orthorhombic UCo2AsN (Cmcm) by DFT (r2SCAN) => E_f -0.7 eV/atom
monoclinic CsTmP4O12·6H2O (C2/c) by DFT (r2SCAN) => occupation n_5p per Cs atom 6.0, DOS-weighted average of E − E_VBM over occupied Cs 5p states -5.08 eV, occupation n_5d per Tm atom 1.1, DOS-weighted average of E − E_VBM over occupied Tm 5d states -3.31 eV, occupation n_1s per H atom 0.4, DOS-weighted average of E − E_VBM over occupied H 1s states -6.11 eV